DFT results

Q: What does DFT (r2SCAN) give for HfPt6Sb [P4/mmm, No. 123]?
A: The Hf quadrupolar asymmetry parameter ηQ is 0.00, the antimony electric field gradient (Vzz) is 5.26 ×10²¹ V/m² and the Sb quadrupolar asymmetry parameter ηQ is 0.00.

Task: estimate the DFT (r2SCAN) result for Hf2Pt3Au3 [R32, No. 155].
Answer: Hf quadrupolar asymmetry parameter ηQ 0.00

Q: What does r2SCAN+rVV10 give for HgSc2Se4 [Fd-3m, No. 227]?
A: The Se quadrupolar asymmetry parameter ηQ is 0.00.

Q: What does DFT (r2SCAN) give for Ba6Sr2Au [Fm-3m]?
A: The Ba quadrupolar asymmetry parameter ηQ is 0.00.

Task: estimate the DFT (r2SCAN) result for LiPaCS [R-3m, No. 166].
Answer: S quadrupolar asymmetry parameter ηQ 0.00, magnitude of CQ(S) 1.42 MHz and highest ν_NQR(S) 0.712 MHz

Task: estimate the DFT (r2SCAN) result for HfIr4Zn2Ga [P4/mmm, No. 123].
Answer: Hf quadrupolar asymmetry parameter ηQ 0.00, gallium electric field gradient (Vzz) 0.20 ×10²¹ V/m² and Ga quadrupolar asymmetry parameter ηQ 0.00

Task: estimate the DFT (r2SCAN) result for Cu2ZnO4 [Fd-3m, No. 227].
Answer: O quadrupolar asymmetry parameter ηQ 0.00, magnitude of CQ(O) 0.935 MHz and highest ν_NQR(O) 0.280 MHz

Task: estimate the DFT (r2SCAN) result for LaMg2Au2Zn2 [R-3m, No. 166].
Answer: Zn quadrupolar asymmetry parameter ηQ 0.00, magnitude of CQ(Zn) 28.2 MHz and highest ν_NQR(Zn) 8.46 MHz